DFT results

cubic TiRhIrGa (F$\bar{4}$3m, #216) was studied in DFT (r2SCAN), where its orbital-resolved DOS at E$_{F}$ for Ti 3d (eV⁻¹ per Ti atom) equals 0.51, its orbital-resolved DOS at E$_{F}$ for Rh 4d (eV⁻¹ per Rh atom) equals 0.55, its orbital-resolved DOS at E$_{F}$ for Ir 5d (eV⁻¹ per Ir atom) equals 0.42, its orbital-resolved DOS at E$_{F}$ for Ga 4s (eV⁻¹ per Ga atom) equals 0.024 and its orbital-resolved DOS at E$_{F}$ for Ga 4p (eV⁻¹ per Ga atom) equals 0.17.
tetragonal Ti$_{5}$VPt$_{2}$ (P$\bar{4}$m2, #115) was studied in DFT (r2SCAN), where its orbital-resolved DOS at E$_{F}$ for Ti 3d (eV⁻¹ per Ti atom) equals 0.83, its orbital-resolved DOS at E$_{F}$ for V 3d (eV⁻¹ per V atom) equals 1.02 and its orbital-resolved DOS at E$_{F}$ for Pt 5d (eV⁻¹ per Pt atom) equals 0.22.
monoclinic Mg$_{2}$PdSi$_{2}$ (C2/m, #12) was studied in DFT (r2SCAN), where its orbital-resolved DOS at E$_{F}$ for Pd 4d (eV⁻¹ per Pd atom) equals 0.16 and its orbital-resolved DOS at E$_{F}$ for Si 3p (eV⁻¹ per Si atom) equals 0.38.
Within DFT (r2SCAN), hexagonal Hf$_{10}$Ga$_{3}$Sb$_{3}$ (P$\bar{6}$2m, #189) is found to have an orbital-resolved DOS at E$_{F}$ for Hf 5d (eV⁻¹ per Hf atom) of 0.60, an orbital-resolved DOS at E$_{F}$ for Ga 4s (eV⁻¹ per Ga atom) of 0.008, an orbital-resolved DOS at E$_{F}$ for Ga 4p (eV⁻¹ per Ga atom) of 0.095, an orbital-resolved DOS at E$_{F}$ for Sb 5s (eV⁻¹ per Sb atom) of 0.007 and an orbital-resolved DOS at E$_{F}$ for Sb 5p (eV⁻¹ per Sb atom) of 0.069.
orthorhombic Y$_{3}$Fe (Pnma, #62) was studied in DFT (r2SCAN), where its orbital-resolved DOS at E$_{F}$ for Y 4d (eV⁻¹ per Y atom) equals 0.88 and its orbital-resolved DOS at E$_{F}$ for Fe 3d (eV⁻¹ per Fe atom) equals 0.68.
Within DFT (r2SCAN), orthorhombic Pd$_{8}$GaTe$_{2}$ (Immm, #71) is found to have an orbital-resolved DOS at E$_{F}$ for Pd 4d (eV⁻¹ per Pd atom) of 0.41, an orbital-resolved DOS at E$_{F}$ for Ga 4s (eV⁻¹ per Ga atom) of 0.055, an orbital-resolved DOS at E$_{F}$ for Ga 4p (eV⁻¹ per Ga atom) of 0.25, an orbital-resolved DOS at E$_{F}$ for Te 5s (eV⁻¹ per Te atom) of 0.055 and an orbital-resolved DOS at E$_{F}$ for Te 5p (eV⁻¹ per Te atom) of 0.71.
Within DFT (r2SCAN), orthorhombic Zr$_{3}$Rh$_{2}$PdZnIn$_{2}$ (Amm2, #38) is found to have an orbital-resolved DOS at E$_{F}$ for Zr 4d (eV⁻¹ per Zr atom) of 0.88, an orbital-resolved DOS at E$_{F}$ for Rh 4d (eV⁻¹ per Rh atom) of 0.43, an orbital-resolved DOS at E$_{F}$ for Pd 4d (eV⁻¹ per Pd atom) of 0.21, an orbital-resolved DOS at E$_{F}$ for Zn 3d (eV⁻¹ per Zn atom) of 0.010, an orbital-resolved DOS at E$_{F}$ for In 5s (eV⁻¹ per In atom) of 0.033 and an orbital-resolved DOS at E$_{F}$ for In 5p (eV⁻¹ per In atom) of 0.62.
Within DFT (r2SCAN), tetragonal Fe$_{2}$NiIr (I4/mmm, #139) is found to have an orbital-resolved DOS at E$_{F}$ for Fe 3d (eV⁻¹ per Fe atom) of 0.61, an orbital-resolved DOS at E$_{F}$ for Ni 3d (eV⁻¹ per Ni atom) of 0.44 and an orbital-resolved DOS at E$_{F}$ for Ir 5d (eV⁻¹ per Ir atom) of 0.44.
VCrP (Ima2) was studied in DFT (r2SCAN), where its orbital-resolved DOS at E$_{F}$ for V 3d (eV⁻¹ per V atom) equals 0.79, its orbital-resolved DOS at E$_{F}$ for Cr 3d (eV⁻¹ per Cr atom) equals 0.75 and its orbital-resolved DOS at E$_{F}$ for P 3p (eV⁻¹ per P atom) equals 0.059.
HfTaMn (I4mm) was studied in DFT (r2SCAN), where its orbital-resolved DOS at E$_{F}$ for Hf 5d (eV⁻¹ per Hf atom) equals 0.62, its orbital-resolved DOS at E$_{F}$ for Ta 5d (eV⁻¹ per Ta atom) equals 0.64 and its orbital-resolved DOS at E$_{F}$ for Mn 3d (eV⁻¹ per Mn atom) equals 0.76.
Within DFT (r2SCAN), tetragonal Y$_{2}$Co$_{2}$B$_{2}$CN (P4mm, #99) is found to have an orbital-resolved DOS at E$_{F}$ for Y 4d (eV⁻¹ per Y atom) of 0.18, an orbital-resolved DOS at E$_{F}$ for Co 3d (eV⁻¹ per Co atom) of 1.10, an orbital-resolved DOS at E$_{F}$ for B 2p (eV⁻¹ per B atom) of 0.14, an orbital-resolved DOS at E$_{F}$ for C 2p (eV⁻¹ per C atom) of 0.29 and an orbital-resolved DOS at E$_{F}$ for N 2p (eV⁻¹ per N atom) of 0.075.
MgIrSn (P4/nmm) was studied in DFT (r2SCAN), where its orbital-resolved DOS at E$_{F}$ for Ir 5d (eV⁻¹ per Ir atom) equals 0.34, its orbital-resolved DOS at E$_{F}$ for Sn 5s (eV⁻¹ per Sn atom) equals 0.046 and its orbital-resolved DOS at E$_{F}$ for Sn 5p (eV⁻¹ per Sn atom) equals 0.52.